We ran DFT (PBEsol) on W2TiCr3 in Amm2 and found that its ΔEf is 0.0 eV per atom.
We ran r2SCAN meta-GGA on BaCaLa2Co in P4/mmm and found that its ΔEf is 0.1 eV per atom.
When NOBr in P2_1/c is calculated with r2SCAN+rVV10, the ΔEf is 0.1 eV per atom.
We ran r2SCAN meta-GGA on Gd7Pd3 in P63mc and found that its ΔEf is -0.5 eV per atom.
When Ba5SrAg4 in C2/m is calculated with r2SCAN meta-GGA, the ΔEf is -0.2 eV per atom.
We ran r2SCAN+rVV10 on C10H12IN3O6S in P2_1/m and found that its ΔEf is -0.5 eV per atom.
We ran r2SCAN+rVV10 on La3Sb2S in Fddd and found that its ΔEf is -1.8 eV per atom.
When MgPd2Ga in Fm-3m is calculated with r2SCAN meta-GGA, the ΔEf is -0.7 eV per atom.